First-principles data

Task: estimate the HSE result for Sn_{Hf}–Ta_{Hf} in monoclinic hafnium(IV) oxide (P2_1/c, #14) (remark: some electrons of Sn_Hf–Ta_Hf(-3) may be the host's own).
Answer: binding energy (positive if they attract) (Sn_Hf(-2) + Ta_Hf(-1) → Sn_Hf–Ta_Hf(-3)) -0.21 eV

Q: What does r²SCAN give for In_{Ge}–P_{Ge} in diamond-cubic germanium (Fd-3m, #227)?
A: The binding energy (positive if they attract) (In_Ge(-1) + P_Ge(+1) → In_Ge–P_Ge(0)) is 0.69 eV.

Q: What does PBE0 give for N_{O}–P_{Si} in zircon-type hafnium(IV) silicate (remark: N_O–P_Si(-4) has rearranged away from the named sites; some electrons of N_O–P_Si(-4) may be the host's own; some electrons of P_Si(-3) may be the host's own)?
A: The binding energy (positive if they attract) (N_O(-1) + P_Si(-3) → N_O–P_Si(-4)) is -0.55 eV.

Q: What does r²SCAN give for C on N's site next to Mg on Al's site in wurtzite AlN (P63mc) (remark: C_N–Mg_Al(+4) can rearrange into a lower defect; C_N–Mg_Al(+4) may not be converged; C_N(+4) may not be converged)?
A: The binding energy (positive if they attract) (C_N(+4) + Mg_Al(0) → C_N–Mg_Al(+4)) is 2.54 eV.

Task: estimate the PBE0 result for S_{O}–O_{i} in beta-gallium sesquioxide (C2/m, #12) (remark: S_O–O_i(+4) can rearrange into a lower defect; S_O–O_i(+4) may not be converged; the host may rearrange around S_O–O_i(+4); S_O(+4) may not be converged; the host may rearrange around S_O(+4)).
Answer: binding energy (positive if they attract) (S_O(+4) + O_i(0) → S_O–O_i(+4)) 1.08 eV

Task: estimate the HSE result for O on N's site next to a vacancy of Si in Si2N2O (Cmc21) (remark: O_N–v_Si can rearrange into a lower defect; the host may rearrange around v_Si(-2); v_Si can rearrange into a lower defect).
Answer: binding energy (positive if they attract) (O_N(+1) + v_Si(-2) → O_N–v_Si(-1)) 3.73 eV

Task: estimate the PBE0 result for V_{Ca}–V_{F} in cubic CaF2 (calcium difluoride) (Fm-3m, #225).
Answer: binding energy (positive if they attract) (v_Ca(-1) + v_F(+1) → v_Ca–v_F(0)) 1.01 eV, binding energy (positive if they attract) (v_Ca(-2) + v_F(+1) → v_Ca–v_F(-1)) 1.37 eV and binding energy (positive if they attract) (v_Ca(-2) + v_F(0) → v_Ca–v_F(-2)) 0.07 eV

Q: What does PBE0 give for N_{O}–V_{Zn} in wurtzite zinc monoxide (remark: N_O–v_Zn can rearrange into a lower defect)?
A: The binding energy (positive if they attract) (N_O(+1) + v_Zn(0) → N_O–v_Zn(+1)) is 4.00 eV and the binding energy (positive if they attract) (N_O(0) + v_Zn(-2) → N_O–v_Zn(-2)) is 0.71 eV.

Q: What does r²SCAN give for Al_{Ti}–V_{O} in anatase (titanium(IV) oxide)?
A: The binding energy (positive if they attract) (Al_Ti(0) + v_O(+2) → Al_Ti–v_O(+2)) is 0.24 eV and the binding energy (positive if they attract) (Al_Ti(-1) + v_O(+2) → Al_Ti–v_O(+1)) is 0.41 eV.

Q: What does HSE give for W_{Hf}–V_{Zr} in HfZrO4 (hafnium zirconate) (Pc, #7) (an ordered alloy) (remark: some electrons of W_Hf–v_Zr(-7) may be the host's own; W_Hf–v_Zr(-7) may not be converged; some electrons of W_Hf(-3) may be the host's own; v_Zr can rearrange into a lower defect; a level of W_Hf–v_Zr may be missing)?
A: The binding energy (positive if they attract) (W_Hf(-3) + v_Zr(-4) → W_Hf–v_Zr(-7)) is -1.19 eV.

Task: estimate the PBE0 result for F_{O}–F_{O} in cubic scandium sesquioxide (Ia-3, #206).
Answer: binding energy (positive if they attract) (F_O(+1) + F_O(+1) → F_O–F_O(+2)) -0.24 eV, binding energy (positive if they attract) (F_O(0) + F_O(0) → F_O–F_O(0)) 0.33 eV, binding energy (positive if they attract) (F_O(-1) + F_O(0) → F_O–F_O(-1)) 0.30 eV and binding energy (positive if they attract) (F_O(-1) + F_O(-1) → F_O–F_O(-2)) 0.04 eV

Task: estimate the PBE0 result for F_{O}–La_{Zr} in monoclinic zirconium(IV) oxide (P2_1/c, #14).
Answer: binding energy (positive if they attract) (F_O(+1) + La_Zr(0) → F_O–La_Zr(+1)) 0.26 eV and binding energy (positive if they attract) (F_O(+1) + La_Zr(-1) → F_O–La_Zr(0)) 0.47 eV